DFT results

According to a fit to the RPA's screening (on r2SCAN's bands), AgGa5Se8 [P-42m] has a screening wavenumber of 1.20 Å⁻¹. At the a fit to the RPA's screening (on r2SCAN's bands) level, La12Ga20O47Se [P1] shows a screening wavenumber of 1.40 Å⁻¹. At the a fit to the RPA's screening (on r2SCAN's bands) level, La2HgO4 [Pnma] shows a screening wavenumber of 1.32 Å⁻¹. At the a fit to the RPA's screening (on r2SCAN's bands) level, TiNbO3N [P21] shows a screening wavenumber of 1.45 Å⁻¹. According to a fit to the RPA's screening (on r2SCAN's bands), Ba4HfAs4 [P42/nmc] has a screening wavenumber of 1.16 Å⁻¹. According to a fit to the RPA's screening (on r2SCAN's bands), PbC4O4 [I4/mcm] has a screening wavenumber of 1.29 Å⁻¹.